When B2 platinum manganese is calculated with revTPSS (remark: not the ground state), the volume of the conventional unit cell is 29.36 Å³, the number of formula units Z is 1 and the volume per atom is 14.68 Å³.
When ordered Ba₀.₅Sr₀.₅Pt in #187 is calculated with r2SCAN+rVV10, the unit-cell volume (4 atoms) is 114.0 Å³ and the volume per atom is 28.51 Å³.
When O₄Sn₂Zr in #12 is calculated with r2SCAN+rVV10, the unit cell volume (14 atoms) is 225.7 Å³.
When Cu3AuAl4Te8 in P1 is calculated with r2SCAN+rVV10, the unit cell volume is 442.2 Å³, the number of atoms in the cell is 16 and the volume per atom is 27.64 Å³.
When MoP₄TaW₂ in #38 is calculated with DFT (LDA), the unit cell volume is 228.5 Å³ and the number of formula units Z is 2.
When BrHgI₃K₂ in #40 is calculated with r2SCAN+rVV10, the volume of the conventional unit cell (28 atoms) is 1106 Å³.
When CoMn₂O₆Tc in #14 is calculated with r2SCAN+U, the unit cell volume (Z = 2) is 211.2 Å³.
When Mg₂N₃Ta in #70 is calculated with DFT-r2SCAN, the unit cell volume is 996.5 Å³ and the number of formula units Z is 16.
We ran DFT-PBEsol on HfInRu₂ in #225 and found that its unit cell volume (Z = 4) is 260.4 Å³.
When Br₃ClCs₂Li₂ in #99 is calculated with DFT-PBE, the cell volume V is 268.2 Å³ and the number of formula units Z is 1.
We ran DFT-r2SCAN on HfO₈Si₂Sn in #65 and found that its volume of the conventional unit cell (24 atoms) is 240.0 Å³.
When strontium monoxide in #221 is calculated with DFT-PBEsol, the unit cell volume (2 atoms) is 29.22 Å³.